{"formula": "triclinic C₁₀H₁₂Cl₂AgN₄O₂", "sg": "P1̄, no. 2", "case": "at 1.5 GPa", "xc": "r2SCAN+D3(BJ)", "longest center-to-vertex distance in the N coordination polyhedron [Å]": 1.337, "(V − V0)/V0 [%]": -7.700}
{"formula": "triclinic C₁₀H₆Cl₂N₂S₂", "sg": "P1̄, no. 2", "case": "at 2 GPa", "xc": "HSE06+D3", "longest center-to-vertex distance in the N coordination polyhedron [Å]": 1.373, "(V − V0)/V0 [%]": -12.30}
{"formula": "W3Mo2N5", "sg": "Cm", "case": "-1% biaxial strain in the (001) plane", "xc": "r²SCAN", "longest center-to-vertex distance in the N coordination polyhedron [Å]": 2.253, "εzz (z normal to the (001) plane) [%]": 0.977}